TiCoNi₂Al₂(010) (Cmmm, no. 65) (6.2 Å slab) was studied in HISS, where its computed band gap equals 0.00 eV.

Within GW (G0W0 from r2SCAN), W₃MoSe₄S₄ (P-6m2, no. 187) is found to have a computed band gap of 1.22 eV.

Within DFT-HSE06, gallium telluride (R3m, no. 160) is found to have an electronic permittivity of 8.25, a refractive index of 2.87, a birefringence of 0.411, a reflectance below the gap of 0.234 and an electronic polarisability of 10.3 Å³ per formula unit. In the lab, GaTe (C2/m) shows an electronic permittivity of 6.2.

C₁₀H₉CuN₃O₆PV (P-1, no. 2) was studied in r2SCAN+rVV10, where its bulk modulus equals 18 GPa.